Calculated properties

Calculations on MoMg3O6 (R-3) with HSE06 hybrid DFT yield a formation enthalpy of -2.43 eV/atom.
Calculations on Y3LaSe4 (P6_3/mmc) with r2SCAN+rVV10 yield an interband imaginary permittivity ε″ at 3 eV of 1.6 and an interband imaginary permittivity ε″ at 5 eV of 6.2.